We ran r2SCAN on Au2InGe3As [Pmma, No. 51] and found that its net magnetisation is 0.00 μB per formula unit. When FeCoMn4 [P2_1/m, No. 11] is calculated with LDA (remark: doubtful; another spin order may be lower), the total spin moment is 0.55 μB per formula unit. When γ-MnP4 is calculated with r2SCAN, the net moment per formula unit is 0.00 μB. We ran PBEsol on La6Ir2Pt [P-31m, No. 162] and found that its net moment per formula unit is 0.00 μB. When V3Al2C [P4132] is calculated with PBE, the total spin moment per formula unit is 0.00 μB. When ZnZr6S4 [Cmcm, No. 63] is calculated with r2SCAN, the net moment per formula unit is 0.00 μB. We ran PBE on LaReN2 [I-42d] and found that its magnetic moment is 0.00 μB/formula unit. When LiH3F4 [Cmc2_1, No. 36] is calculated with r2SCAN, the net moment is 0.00 μB/formula unit. We ran r2SCAN+U on MnV2O6 [C2/c] and found that its net moment per formula unit is 5.00 μB. We ran LDA on MgFe6Ga6 [P6/mmm, No. 191] (remark: doubtful; another spin order may be lower) and found that its magnetic moment is 10.66 μB per formula unit. When YAuO2 [R-3m, No. 166] is calculated with r2SCAN, the total spin moment per formula unit is 0.00 μB. When B3AsP2 [Cc, No. 9] is calculated with r2SCAN+rVV10, the magnetic moment is 0.00 μB/formula unit. When MgAu2In [Fm-3m] is calculated with PBE, the total magnetic moment is 0.00 μB/formula unit. When IrMn [P4/mmm, No. 123] is calculated with PW91, the magnetic moment is 0.00 μB/formula unit. When Co3Ga [Immm, No. 71] is calculated with r2SCAN, the magnetic moment is 5.18 μB per formula unit. We ran r2SCAN on Pd5HgSe [P4/mmm, No. 123] and found that its total spin moment is 0.00 μB per formula unit. We ran r2SCAN+rVV10 on NiVTe4 [P2/m, No. 10] and found that its net magnetic moment is 0.00 μB per formula unit. We ran r2SCAN on CeEuAl2O6 [Imm2, No. 44] and found that its total magnetic moment is 5.78 μB/formula unit. When Rb3ThSbO6 [R-3c] is calculated with r2SCAN, the net magnetic moment is 0.00 μB per formula unit. We ran r2SCAN on Co3Zn2 [P4/mmm, No. 123] (remark: doubtful; another spin order may be lower) and found that its total spin moment is 4.69 μB/formula unit. When Sc6Sn2O [P-3m1, No. 164] is calculated with r2SCAN (remark: the magnetic order is undecided), the magnetic moment is 4.85 μB per formula unit. When BaLuCuTeS2 [Cmcm, No. 63] is calculated with HSE06, the magnetic moment is 0.00 μB per formula unit. We ran PBEsol on Ti4Zn3Hg [I4/mmm, No. 139] (remark: another spin order may be lower) and found that its magnetic moment is 1.21 μB/formula unit. We ran r2SCAN on LaB2N2 [Cmmm, No. 65] and found that its magnetic moment is 0.00 μB/formula unit. We ran r2SCAN on IrCo5Ni [I4mm, No. 107] (remark: another spin order may be lower) and found that its magnetic moment is 10.64 μB per formula unit. When WRu2 [Cmcm] is calculated with r2SCAN, the magnetic moment is 0.00 μB per formula unit. We ran r2SCAN on Ba2N [R-3m] and found that its total magnetic moment is 0.00 μB per formula unit. We ran r2SCAN+U on RbFeMo2O8 [P-3, No. 147] and found that its net magnetic moment is 0.00 μB per formula unit. When Sr2LaN2 [R-3m, No. 166] is calculated with r2SCAN, the total magnetic moment is 0.00 μB/formula unit. We ran r2SCAN+rVV10 on RhHf6Mo11O48 [Cm] (remark: the magnetic order is undecided) and found that its magnetic moment is 1.00 μB/formula unit. We ran r2SCAN on ThBeSi [P6_3/mmc, No. 194] and found that its magnetic moment per formula unit is 0.00 μB. When K2CuGaP2 [Pmma, No. 51] is calculated with r2SCAN+rVV10, the total magnetic moment is 0.00 μB per formula unit.